{"formula": "TiGaAl₂", "sg": "P4/mmm", "xc": "r2SCAN", "color coordinate L*": 75, "a*": -6, "b* value": 1, "chroma (C*ab)": 6}
{"formula": "nitronium nitrate (N2O5)", "sg": "P63/mmc", "xc": "HSE06+D3", "calculated bandgap energy [eV]": 2.94}
{"formula": "Na₄Ce₃PaSe₈", "sg": "R-3m", "xc": "r²SCAN+rVV10", "ΔHf [eV per atom]": -1.82}
{"formula": "CaBi6O4(PO4)4", "sg": "P-1", "case": "holes", "xc": "r²SCAN + spin-orbit coupling", "thermopower at 600 K for a doping level of 1e+18 cm⁻³ [uV/K]": 771, "thermopower at 600 K for a doping level of 1e+19 cm⁻³ [uV/K]": 572, "thermopower at 600 K for a doping level of 1e+20 cm⁻³ [uV/K]": 374, "thermopower at 600 K for a doping level of 1e+21 cm⁻³ [uV/K]": 176}
{"formula": "Pu2Br3F", "sg": "C2/m", "xc": "r²SCAN+U", "⟨q_Bader⟩(Pu) [e]": 1.55, "⟨q_Bader⟩(Br) [e]": -0.75, "⟨q_Bader⟩(F) [e]": -0.85}
{"formula": "C₁₀H₆CuN₄NiS₄", "sg": "P4₂/mmc", "xc": "r²SCAN+rVV10", "K/μ": 3.58, "speed of sound (longitudinal) [km/s]": 4.42, "transverse sound velocity [km/s]": 1.99, "Debye velocity [km/s]": 2.25, "characteristic Debye temperature Θ [K]": 276, "κ_min [W/(m·K)]": 0.80}
{"formula": "Li3NbO4", "sg": "I-42m", "case": "on the lattice of Li3VO4", "xc": "PBEsol", "elastic constant C33 [GPa]": 100.1, "elastic constant C44 [GPa]": 49.47, "isotropic Poisson ratio (VRH)": 0.345, "vL (polycrystal) [km/s]": 6.026, "isotropic aggregate VS [km/s]": 2.930, "Debye temperature from elastic constants [K]": 447.4}
{"formula": "Pt₃Sn(111) bonded to GeO₂(101) (rutile structure)", "xc": "r²SCAN+rVV10", "remark": "this method failed a lab check: a work of adhesion's change between two substrates", "work of separation (WoS) [J/m2]": 1.47, "min(W_sep, 2γ_metal) [J/m2]": 1.47, "contact angle θ [degrees]": 98}
{"formula": "bcc K(100) on top of cubic ZrN(100)", "xc": "r²SCAN+rVV10", "work of interfacial separation [J/m2]": 0.339, "shortest nearest-neighbour distance across the interface [Å]": 3.13, "contact potential across the interface [eV]": 0.131}
{"formula": "HgZn3S4", "sg": "Pmn21", "xc": "r2SCAN", "Hg-projected mean phonon frequency [cm⁻¹]": 61, "Zn-projected mean phonon frequency [cm⁻¹]": 147, "S-projected mean phonon frequency [cm⁻¹]": 266}
{"formula": "Ir₄Ag₂B₃", "sg": "Amm2", "xc": "r2SCAN", "⟨q_Bader⟩(Ir) [e]": -0.27, "⟨q_Bader⟩(Ag) [e]": 0.11, "⟨q_Bader⟩(B) [e]": 0.28}
{"formula": "TiNb₅Ir₂", "sg": "P-4m2", "xc": "r2SCAN", "superconducting transition temperature for μ* = 0.10 [K]": 0.47, "superconducting transition temperature for μ* = 0.16 [K]": 0.00}
{"formula": "K₂Fe(SO₄)₂·2H₂O", "sg": "P-1", "xc": "r²SCAN+U and HSE06", "static εr": 6.1}
{"formula": "YSc₂Cu", "sg": "Cmcm", "xc": "r2SCAN", "volume per atom [Å3/atom]": 23.2}
{"formula": "Zr6IrZn5", "sg": "Cmmm", "xc": "r2SCAN", "real dielectric function ε1(633 nm)": 2.6, "imaginary part of the relative permittivity at 633 nm": 25}
{"formula": "Ni(111) on C-ended MoC(0001) (tungsten carbide structure)", "xc": "r²SCAN+rVV10", "interface distance d_int [Å]": 1.38}